Computed values

Hg3AsSe4Br in P6_3mc, hexagonal was studied in r²SCAN+rVV10, where its electron effective mass m* equals 0.23 mₑ.